| crystal | space group | theory | result |
|---|---|---|---|
| Ni₇W₆ | #166 | SevenNet-0 (machine-learned potential) | unit cell volume (hexagonal axes, 39 atoms) 507.2 Å³ |
| Ag2GeMoN4 | I-4 | DFT (r2SCAN) | unit cell volume 218.6 Å³; number of formula units Z 2 |
| CuLaOTe | #129 | PET-OMAD-S (machine-learned potential) | unit cell volume 156.8 Å³; number of formula units Z 2 |
| MoMn₂N | #160 | DFT (PBEsol) | unit cell volume (hexagonal axes, Z = 3) 124.8 Å³; volume per atom 10.40 Å³ |
| Li₃Ag₅ | #123 | optB88-vdW | unit cell volume (8 atoms) 140.9 Å³ |
| MnTl₂Cl₆ | #225 | DFT (r2SCAN) | unit cell volume (Z = 4) 928.4 Å³ |
| Cr₆Cu₂B₄O₁₇ | #8 | PBE+U | unit cell volume (58 atoms) 730.2 Å³ |
| GaHg₂CuTe₄ | #121 | DFT (r2SCAN) | unit cell volume 499.6 Å³; number of atoms in the cell 16 |
| Zn₅MgS₆ | #156 | DFT (PBEsol) | unit cell volume (Z = 1) 236.9 Å³ |
| Al₅Cu₂Ru₂Ni | #8 | PET-OMat-S (machine-learned potential) | unit cell volume (20 atoms) 286.4 Å³; volume per atom 14.32 Å³ |
| NiPt₂CoSi₄ | #6 | DFT (PBEsol) | unit cell volume 106.1 Å³; number of formula units Z 1 |
| Ga₂Sb₂PAs₃ | #8 | DFT (PBEsol) | unit cell volume 377.9 Å³; number of formula units Z 2 |